- Y3O3S (space group R-3): r²SCAN + SOC (remark: The undoped crystal's own electrons and holes change the coefficient by 10 μV/K or more up to 10¹⁸ per cm³ at 600 K and up to 10¹⁹ at 900 K, and the second set's often at heavier doping and lower temperature too. Those values, of which some even have their sign reversed, hang on the gap, and on giving electrons and holes the same relaxation time. r2SCAN usually makes a gap too narrow. HSE06 gives these bands a gap of 1.39 eV) relaxation-time-normalized electrical conductivity of the undoped crystal at 600 K 0.0017 ×10¹⁸ per Ω m s, relaxation-time-normalized electrical conductivity of the undoped crystal at 900 K 0.056 ×10¹⁸ per Ω m s
- ScInS2 (space group R3m, #160): HSE06 + SOC relaxation-time-normalized electrical conductivity of the undoped crystal at 600 K 0.0016 ×10¹⁸ per Ω m s, relaxation-time-normalized electrical conductivity of the undoped crystal at 900 K 0.051 ×10¹⁸ per Ω m s
- orthorhombic silicon diphosphide (space group Pbam, #55): HSE06 + SOC ratio of a-axis electrical conductivity to relaxation time at 900 K without doping 5.9e-05 ×10¹⁸ per Ω m s, b-axis electrical conductivity per relaxation time σ/τ of the undoped material at 900 K 4.7e-05 ×10¹⁸ per Ω m s, undoped conductivity σ along lattice vector c divided by scattering time τ at 900 K 0.00028 ×10¹⁸ per Ω m s
- MgCdSn2P4 (space group I-4, #82): HSE06 + SOC ratio of a-axis electrical conductivity to relaxation time at 900 K without doping 0.00012 ×10¹⁸ per Ω m s, undoped conductivity σ along lattice vector c divided by scattering time τ at 900 K 0.00011 ×10¹⁸ per Ω m s
- thallium bismuth telluride (space group R-3m, #166): HSE06 + SOC relaxation-time-normalized electrical conductivity of the undoped crystal at 300 K 0.53 ×10¹⁸ per Ω m s, relaxation-time-normalized electrical conductivity of the undoped crystal at 600 K 2.8 ×10¹⁸ per Ω m s, relaxation-time-normalized electrical conductivity of the undoped crystal at 900 K 6.8 ×10¹⁸ per Ω m s
- Cs2P3 (space group Fmmm, #69): r²SCAN + SOC (remark: The undoped crystal's own electrons and holes change the coefficient by 10 μV/K or more up to 10¹⁸ per cm³ at 900 K, and the second set's often at heavier doping and lower temperature too. Those values hang on the gap, and on giving electrons and holes the same relaxation time. r2SCAN usually makes a gap too narrow. HSE06 gives these bands a gap of 1.37 eV) relaxation-time-normalized electrical conductivity of the undoped crystal at 600 K 0.00018 ×10¹⁸ per Ω m s, relaxation-time-normalized electrical conductivity of the undoped crystal at 900 K 0.010 ×10¹⁸ per Ω m s
- SrCu2GeS4 (space group P3221, #154): r²SCAN + SOC ratio of a-axis electrical conductivity to relaxation time at 900 K without doping 0.00069 ×10¹⁸ per Ω m s, undoped conductivity σ along lattice vector c divided by scattering time τ at 900 K 0.00051 ×10¹⁸ per Ω m s
- chalcopyrite BeSnP2: r²SCAN + SOC ratio of a-axis electrical conductivity to relaxation time at 600 K without doping 9.1e-05 ×10¹⁸ per Ω m s, ratio of a-axis electrical conductivity to relaxation time at 900 K without doping 0.0083 ×10¹⁸ per Ω m s, undoped conductivity σ along lattice vector c divided by scattering time τ at 600 K 3.9e-05 ×10¹⁸ per Ω m s, undoped conductivity σ along lattice vector c divided by scattering time τ at 900 K 0.0038 ×10¹⁸ per Ω m s
- BeSiSb2 (space group I-42d): HSE06 + SOC relaxation-time-normalized electrical conductivity of the undoped crystal at 600 K 0.0037 ×10¹⁸ per Ω m s, relaxation-time-normalized electrical conductivity of the undoped crystal at 900 K 0.076 ×10¹⁸ per Ω m s
- L12 ZrPt3: HSE06 + SOC relaxation-time-normalized electrical conductivity of the undoped crystal at 300 K 100 ×10¹⁸ per Ω m s, relaxation-time-normalized electrical conductivity of the undoped crystal at 600 K 110 ×10¹⁸ per Ω m s, relaxation-time-normalized electrical conductivity of the undoped crystal at 900 K 110 ×10¹⁸ per Ω m s
- Ba6AsP3 (space group R3): HSE06 + SOC relaxation-time-normalized electrical conductivity of the undoped crystal at 900 K 0.0019 ×10¹⁸ per Ω m s
- beta-zirconium monosilicide (space group Cmcm, #63): r²SCAN + SOC (remark: The undoped crystal's own electrons and holes change the coefficient by 10 μV/K or more up to 10²¹ per cm³ at 300 K, up to 10²¹ at 600 K and up to 10²¹ at 900 K, and the second set's often at heavier doping and lower temperature too. Those values, of which some even have their sign reversed, hang on the overlap, and on giving electrons and holes the same relaxation time. HSE06 gives these bands no gap) undoped conductivity σ along lattice vector c divided by scattering time τ at 300 K 300 ×10¹⁸ per Ω m s, undoped conductivity σ along lattice vector c divided by scattering time τ at 600 K 300 ×10¹⁸ per Ω m s, undoped conductivity σ along lattice vector c divided by scattering time τ at 900 K 300 ×10¹⁸ per Ω m s
- BiSb3Te6 (space group R-3m, #166): r²SCAN + SOC (remark: The undoped crystal's own electrons and holes change the coefficient by 10 μV/K or more up to 10¹⁸ per cm³ at 300 K, up to 10¹⁹ at 600 K and up to 10²⁰ at 900 K, and the second set's often at heavier doping and lower temperature too. Those values hang on the gap, and on giving electrons and holes the same relaxation time. r2SCAN usually makes a gap too narrow. HSE06 gives these bands a gap of 0.14 eV) ratio of a-axis electrical conductivity to relaxation time at 300 K without doping 0.46 ×10¹⁸ per Ω m s, ratio of a-axis electrical conductivity to relaxation time at 600 K without doping 3.9 ×10¹⁸ per Ω m s, ratio of a-axis electrical conductivity to relaxation time at 900 K without doping 8.9 ×10¹⁸ per Ω m s, undoped conductivity σ along lattice vector c divided by scattering time τ at 300 K 0.14 ×10¹⁸ per Ω m s, undoped conductivity σ along lattice vector c divided by scattering time τ at 900 K 2.9 ×10¹⁸ per Ω m s
- HfAuIn (space group F-43m, #216): HSE06 + SOC relaxation-time-normalized electrical conductivity of the undoped crystal at 300 K 0.00022 ×10¹⁸ per Ω m s, relaxation-time-normalized electrical conductivity of the undoped crystal at 600 K 0.080 ×10¹⁸ per Ω m s, relaxation-time-normalized electrical conductivity of the undoped crystal at 900 K 0.72 ×10¹⁸ per Ω m s
- potassium tetrabromopalladate(II) (space group P4/mmm, #123): r²SCAN + SOC (remark: The undoped crystal's own electrons and holes change the coefficient by 10 μV/K or more up to 10¹⁸ per cm³ at 900 K, and the second set's often at heavier doping and lower temperature too. Those values hang on the gap, and on giving electrons and holes the same relaxation time. r2SCAN usually makes a gap too narrow. HSE06 gives these bands a gap of 2.42 eV) ratio of a-axis electrical conductivity to relaxation time at 900 K without doping 0.0068 ×10¹⁸ per Ω m s, undoped conductivity σ along lattice vector c divided by scattering time τ at 900 K 0.0019 ×10¹⁸ per Ω m s
- Te2Se (space group R3m, #160): r²SCAN + SOC (remark: The undoped crystal's own electrons and holes change the coefficient by 10 μV/K or more up to 10¹⁹ per cm³ at 600 K and up to 10²⁰ at 900 K, and the second set's often at heavier doping and lower temperature too. Those values, of which some even have their sign reversed, hang on the gap, and on giving electrons and holes the same relaxation time. r2SCAN usually makes a gap too narrow. HSE06 gives these bands a gap of 0.41 eV) ratio of a-axis electrical conductivity to relaxation time at 300 K without doping 0.0052 ×10¹⁸ per Ω m s, ratio of a-axis electrical conductivity to relaxation time at 600 K without doping 0.40 ×10¹⁸ per Ω m s, ratio of a-axis electrical conductivity to relaxation time at 900 K without doping 2.5 ×10¹⁸ per Ω m s, undoped conductivity σ along lattice vector c divided by scattering time τ at 300 K 0.0030 ×10¹⁸ per Ω m s, undoped conductivity σ along lattice vector c divided by scattering time τ at 600 K 0.22 ×10¹⁸ per Ω m s, undoped conductivity σ along lattice vector c divided by scattering time τ at 900 K 1.3 ×10¹⁸ per Ω m s